First-principles data

Within DFT (r2SCAN), alpha-quartz SiO2 is found to have a unit-cell volume (Z = 3) of 113.9 Å³.

Within HSE06+D3(BJ), LiZnCl3 (lithium zinc chloride) in Cmc21, No. 36 is found to have a unit-cell volume (Z = 4) of 420.5 Å³ and a volume per atom of 21.03 Å³.